{"formula": "YCu2Zn2", "sg": "P4/nmm, #129", "xc": "r2SCAN", "permittivity at 633 nm (ε1)": -14, "permittivity at 633 nm (ε2)": 7.1}
{"formula": "CsRb2AuO", "sg": "P4/mmm, #123", "xc": "r²SCAN+rVV10", "permittivity at 633 nm (ε1)": 3.9, "permittivity at 633 nm (ε2)": 0.47}
{"formula": "SrAgSi3", "sg": "I4mm", "xc": "r2SCAN", "permittivity at 633 nm (ε1)": 2.6, "permittivity at 633 nm (ε2)": 19}
{"formula": "Sc2Pt7Al12", "sg": "P-6", "xc": "r2SCAN", "permittivity at 633 nm (ε1)": -6.3, "permittivity at 633 nm (ε2)": 17}
{"formula": "Y4BiSeS2", "sg": "P2/m, #10", "xc": "r2SCAN", "permittivity at 633 nm (ε1)": 0.35, "permittivity at 633 nm (ε2)": 8.1}
{"formula": "AgIrTe4", "sg": "P2/m, #10", "xc": "r²SCAN+rVV10", "permittivity at 633 nm (ε1)": 3.0, "permittivity at 633 nm (ε2)": 17}
{"formula": "Nb2RhZn", "sg": "P4/mmm", "xc": "r2SCAN", "permittivity at 633 nm (ε1)": -15, "permittivity at 633 nm (ε2)": 21}
{"formula": "Hf2TiTaN", "sg": "P4/mmm, #123", "xc": "r2SCAN", "permittivity at 633 nm (ε1)": 1.3, "permittivity at 633 nm (ε2)": 21}